Calculated properties

r²SCAN predicts that AgCaYZn (No. 99) has an absorption cross section per unit volume of a small sphere in water from 400 to 700 nm of 31 μm²/μm³ and an absorption cross section per unit volume of a small sphere in water from 700 to 1350 nm of 5.8 μm²/μm³.
r²SCAN predicts that V5Ru2Ir (I4/mmm) has an absorption cross section per unit volume of a small sphere in water from 400 to 700 nm of 8.1 μm²/μm³ and an absorption cross section per unit volume of a small sphere in water from 700 to 1350 nm of 3.1 μm²/μm³.
r²SCAN gives BIr3Mg3Zn2 (No. 189) an absorption cross section per unit volume of a small sphere in water from 400 to 700 nm of 11 μm²/μm³ and an absorption cross section per unit volume of a small sphere in water from 700 to 1350 nm of 5.3 μm²/μm³.
r²SCAN predicts that Fe4InSc (No. 216) has an absorption cross section per unit volume of a small sphere in water from 400 to 700 nm of 17 μm²/μm³ and an absorption cross section per unit volume of a small sphere in water from 700 to 1350 nm of 5.7 μm²/μm³.
r²SCAN predicts that Cu2Sc3Zn9 (No. 71) has an absorption cross section per unit volume of a small sphere in water from 400 to 700 nm of 23 μm²/μm³ and an absorption cross section per unit volume of a small sphere in water from 700 to 1350 nm of 3.9 μm²/μm³.
r²SCAN predicts that CsHg3Pd (No. 221) has an absorption cross section per unit volume of a small sphere in water from 400 to 700 nm of 43 μm²/μm³ and an absorption cross section per unit volume of a small sphere in water from 700 to 1350 nm of 15 μm²/μm³.
r²SCAN predicts that As2SbSc6Te3 (No. 12) has an absorption cross section per unit volume of a small sphere in water from 400 to 700 nm of 12 μm²/μm³ and an absorption cross section per unit volume of a small sphere in water from 700 to 1350 nm of 9.6 μm²/μm³.
r²SCAN gives BRuTa (No. 51) an absorption cross section per unit volume of a small sphere in water from 400 to 700 nm of 8.2 μm²/μm³ and an absorption cross section per unit volume of a small sphere in water from 700 to 1350 nm of 3.4 μm²/μm³.
r²SCAN gives Cr6RuSi (No. 200) an absorption cross section per unit volume of a small sphere in water from 400 to 700 nm of 8.7 μm²/μm³ and an absorption cross section per unit volume of a small sphere in water from 700 to 1350 nm of 2.8 μm²/μm³.
r2SCAN+rVV10 gives BiInPSr2 (No. 11) an absorption cross section per unit volume of a small sphere in water from 400 to 700 nm of 11 μm²/μm³ and an absorption cross section per unit volume of a small sphere in water from 700 to 1350 nm of 4.3 μm²/μm³.
r²SCAN predicts that ε-cobalt monosilicide has an absorption cross section per unit volume of a small sphere in water from 400 to 700 nm of 11 μm²/μm³ and an absorption cross section per unit volume of a small sphere in water from 700 to 1350 nm of 5.2 μm²/μm³.
r2SCAN+rVV10 predicts that ordered YSb0.2As0.8 (No. 87) has an absorption cross section per unit volume of a small sphere in water from 400 to 700 nm of 12 μm²/μm³ and an absorption cross section per unit volume of a small sphere in water from 700 to 1350 nm of 4.1 μm²/μm³.
r²SCAN predicts that Au3Ba2BiZn4 (No. 115) has an absorption cross section per unit volume of a small sphere in water from 400 to 700 nm of 20 μm²/μm³ and an absorption cross section per unit volume of a small sphere in water from 700 to 1350 nm of 5.0 μm²/μm³.
r²SCAN gives VFe4Ga (Cmmm) an absorption cross section per unit volume of a small sphere in water from 400 to 700 nm of 10 μm²/μm³ and an absorption cross section per unit volume of a small sphere in water from 700 to 1350 nm of 4.5 μm²/μm³.
r²SCAN gives Mg4PdAg2Au (R-3m) an absorption cross section per unit volume of a small sphere in water from 400 to 700 nm of 17 μm²/μm³ and an absorption cross section per unit volume of a small sphere in water from 700 to 1350 nm of 2.2 μm²/μm³.
r²SCAN predicts that Cu2RhSc3 (No. 164) has an absorption cross section per unit volume of a small sphere in water from 400 to 700 nm of 25 μm²/μm³ and an absorption cross section per unit volume of a small sphere in water from 700 to 1350 nm of 7.9 μm²/μm³.
r²SCAN predicts that In6Sn (No. 148) has an absorption cross section per unit volume of a small sphere in water from 400 to 700 nm of 4.7 μm²/μm³ and an absorption cross section per unit volume of a small sphere in water from 700 to 1350 nm of 1.5 μm²/μm³.
r²SCAN predicts that AlHf3 (No. 194) has an absorption cross section per unit volume of a small sphere in water from 400 to 700 nm of 13 μm²/μm³ and an absorption cross section per unit volume of a small sphere in water from 700 to 1350 nm of 4.3 μm²/μm³.
r²SCAN gives MgMnGa2 (P4/mmm) an absorption cross section per unit volume of a small sphere in water from 400 to 700 nm of 11 μm²/μm³ and an absorption cross section per unit volume of a small sphere in water from 700 to 1350 nm of 3.3 μm²/μm³.
r²SCAN predicts that Sr2PdZn3Ge4 (P-4m2) has an absorption cross section per unit volume of a small sphere in water from 400 to 700 nm of 18 μm²/μm³ and an absorption cross section per unit volume of a small sphere in water from 700 to 1350 nm of 6.7 μm²/μm³.
r²SCAN gives Ni8RhS8 (No. 225) an absorption cross section per unit volume of a small sphere in water from 400 to 700 nm of 21 μm²/μm³ and an absorption cross section per unit volume of a small sphere in water from 700 to 1350 nm of 7.2 μm²/μm³.
r²SCAN gives Al7La3Ni2 (No. 166) an absorption cross section per unit volume of a small sphere in water from 400 to 700 nm of 13 μm²/μm³ and an absorption cross section per unit volume of a small sphere in water from 700 to 1350 nm of 4.8 μm²/μm³.
r²SCAN predicts that Au2Ba3Pt (No. 65) has an absorption cross section per unit volume of a small sphere in water from 400 to 700 nm of 18 μm²/μm³ and an absorption cross section per unit volume of a small sphere in water from 700 to 1350 nm of 17 μm²/μm³.
r²SCAN predicts that Cr3Mo (No. 225) has an absorption cross section per unit volume of a small sphere in water from 400 to 700 nm of 6.0 μm²/μm³ and an absorption cross section per unit volume of a small sphere in water from 700 to 1350 nm of 2.0 μm²/μm³.